Calculated properties

Crystal; Space group; Functional; Remark; Result
lithium calcium germanate; I-42m; hybrid DFT (HSE06); -; "cell volume V (Z = 2) 174.1 Å³; volume per atom 10.88 Å³"
In2TeSe; Cm; PET-OMat-S+D3(BJ) (machine-learned potential); -; "unit cell volume 774.3 Å³; number of atoms in the cell 24; volume per atom 32.26 Å³"
ordered Mg0.75Hg0.25Se; P-43m; mBEEF; -; "unit cell volume 215.5 Å³; number of atoms in the cell 8"
SrAuS2; C2/m; DFT (PBEsol); -; "conventional cell volume 384.8 Å³; number of formula units Z 4; volume per atom 24.05 Å³"
Cs4Ag2AsSb; Amm2; DFT (r2SCAN); -; "unit cell volume 638.4 Å³; number of formula units Z 2"
NbW3C4; Pm-3m; PET-MAD-S 1.6 (machine-learned potential); -; "conventional cell volume 84.50 Å³; number of atoms in the cell 8; volume per atom 10.56 Å³"
SRO; P63/mmc; DFT (PBEsol); doubtful; unit-cell volume (Z = 4) 247.7 Å³
NbRuCoGa; F-43m; MS-PBEl; -; "unit cell volume 223.7 Å³; number of atoms in the cell 16"
PbFCl-type calcium hydride bromide; -; r²SCAN+rVV10; -; unit-cell volume (6 atoms) 115.7 Å³
NaCl-type hafnium monocarbide; -; DFT (PBE); -; "unit cell volume (8 atoms) 100.3 Å³; volume per atom 12.54 Å³"
LiBe2AlTe4; I-42m; r²SCAN+rVV10; -; "unit cell volume (Z = 2) 409.0 Å³; volume per atom 25.56 Å³"
Y4Zn3Al; Pmmm; DFT (r2SCAN); -; "unit cell volume 183.2 Å³; number of formula units Z 1"
CuNi4O5; C2/m; DFT (r2SCAN); -; unit-cell volume (40 atoms) 365.6 Å³
SrNa2S2; P-3m1; PET-OMAD-S (machine-learned potential); -; "volume of the conventional unit cell 120.9 Å³; number of formula units Z 1"
BaIrO4; C2/c; DFT (r2SCAN); -; "cell volume 393.3 Å³; number of atoms in the cell 24"
W2Se3Te; Pmm2; PET-OMat-S+D3(BJ) (machine-learned potential); -; "unit cell volume 254.7 Å³; number of formula units Z 2"
lead monoxide; Amm2; hybrid DFT (HSE06); -; "volume of the unit cell 321.9 Å³; number of formula units Z 6"
CaAu2O4; I41/a; MACE-MPA-0 (machine-learned potential); -; "volume of the unit cell 380.3 Å³; number of atoms in the cell 28; volume per atom 13.58 Å³"
Sc2ZrO5; P-1; DFT (r2SCAN); -; "cell volume V 374.7 Å³; number of formula units Z 4"
silicon sesquioxide; R-3c; DFT (r2SCAN); -; "volume of the unit cell (hexagonal axes) 457.8 Å³; number of atoms in the cell 30"
SrCu4Sb2; R-3m; TM; doubtful: the cell isn't fully relaxed; unit cell volume (hexagonal axes, Z = 3) 393.5 Å³
UOs2Si2; I4/mmm; DFT (r2SCAN); -; "unit cell volume 166.7 Å³; number of atoms in the cell 10"
LiZn3InS5; P1; DFT (r2SCAN); -; "volume of the conventional unit cell 622.5 Å³; number of atoms in the cell 30"
SnSiGe2; C2/m; hybrid DFT (HSE06); -; "conventional cell volume 397.6 Å³; number of formula units Z 4; volume per atom 24.85 Å³"